formula; symmetry; case; functional; lattice contribution to the thermal conductivity along a within one grain of size 100 nm [W/(m K)]; lattice contribution to the thermal conductivity along b within one grain of size 100 nm [W/(m K)]; c-axis κph within one 100 nm crystallite [W/(m K)]
CaV(BO₃)₂; P1̄, #2; at 600 K; r2SCAN+U; 4.8; 4.8; 2.8